First-principles data

| compound | symmetry | method | result |
|---|---|---|---|
| La2MgAg4Zn3 | P-4m2 | r²SCAN | volume of the unit cell (10 atoms) 215.8 Å³ |
| Ba4SeSTe2 | Pmm2 | GGA-PBEsol | volume of the unit cell 300.6 Å³; number of formula units Z 1; volume per atom 37.57 Å³ |
| CoNiZnO4 | Imma | PET-OMat-S (machine-learned potential) | volume of the unit cell (Z = 4) 282.7 Å³; volume per atom 10.10 Å³ |
| Ce2BaO4 | #62 | r²SCAN | volume of the unit cell (Z = 4) 486.1 Å³; volume per atom 17.36 Å³ |
| La2CSe | #166 | r²SCAN | volume of the unit cell (hexagonal axes, 12 atoms) 298.7 Å³; volume per atom 24.89 Å³ |
| YPt2Au3 | P-62m | r²SCAN | volume of the unit cell (6 atoms) 113.1 Å³ |
| Ni3Sn | #59 | GGA-PBEsol | volume of the unit cell (Z = 2) 99.37 Å³; volume per atom 12.42 Å³ |
| Ni4Mg18Li17 | #139 | GGA-PBEsol | volume of the unit cell (78 atoms) 1440 Å³ |
| GaLuTe2 | #227 | r²SCAN | volume of the unit cell (Z = 16) 1933 Å³ |
| FeW5 | #123 | TM | volume of the unit cell 90.84 Å³; number of atoms in the cell 6; volume per atom 15.14 Å³ |
| WSnSSe3 | #6 | r2SCAN+rVV10 | volume of the unit cell 142.7 Å³; number of formula units Z 1 |
| Fe5O8 | C2/m | r2SCAN+U | volume of the unit cell (Z = 2) 280.5 Å³ |
| K3YAs2O8 | #164 | r²SCAN | volume of the unit cell (14 atoms) 222.7 Å³; volume per atom 15.91 Å³ |
| AlScY2O6 | #146 | MACE-MPA-0 (machine-learned potential) | volume of the unit cell (hexagonal axes, 30 atoms) 372.4 Å³ |
| Ta4Ge3Sn | #160 | HSE12 | volume of the unit cell (hexagonal axes, 24 atoms) 463.1 Å³ |
| Cr7Nb | #12 | r²SCAN | volume of the unit cell (16 atoms) 194.6 Å³ |
| Al3Ga3N2As4 | #156 | MACE-MPA-0 (machine-learned potential) | volume of the unit cell 227.4 Å³; number of formula units Z 1 |
| ReB2-type ruthenium diboride | - | GGA-PBEsol | volume of the unit cell 52.60 Å³; number of atoms in the cell 6 |
| PtPdPTe3 | #12 | GGA-PBEsol | volume of the unit cell (Z = 4) 535.4 Å³ |
| InIr2B2 | #139 | r²SCAN | volume of the unit cell 126.2 Å³; number of formula units Z 2 |
| FeYSi | #62 | HSE | volume of the unit cell 196.1 Å³; number of atoms in the cell 12; volume per atom 16.34 Å³ |
| BaSr3N2Br2 | Pm | DFT-LDA | volume of the unit cell 193.0 Å³; number of formula units Z 1 |
| PtTiSe4 | #164 | rev-vdW-DF2 | volume of the unit cell (12 atoms) 258.5 Å³ |
| AgIn2 | Fm-3m | HSE | volume of the unit cell (12 atoms) 295.3 Å³ |
| Sc2O2Te | #15 | r²SCAN | volume of the unit cell 340.2 Å³; number of formula units Z 4; volume per atom 17.01 Å³ |
| LiNbO3-type FeTiO3 | - | r²SCAN | volume of the unit cell (hexagonal axes) 309.0 Å³; number of formula units Z 6; volume per atom 10.30 Å³ |
| Pb3S2Se | I4/mmm | PET-OMAD-S (machine-learned potential) | volume of the unit cell 319.8 Å³; number of formula units Z 2 |
| ReCu5AgBe3 | P4mm | r²SCAN | volume of the unit cell (10 atoms) 112.6 Å³ |
| Pb3MgS2Se2 | #160 | r²SCAN | volume of the unit cell (hexagonal axes) 618.6 Å³; number of formula units Z 3 |
| GeSi2N4 | #122 | r²SCAN | volume of the unit cell 282.7 Å³; number of atoms in the cell 28 |
| GaSr2 | #139 | r²SCAN | volume of the unit cell 452.0 Å³; number of formula units Z 4 |
| Ru3Zr2Yb | #123 | r²SCAN | volume of the unit cell 106.6 Å³; number of atoms in the cell 6 |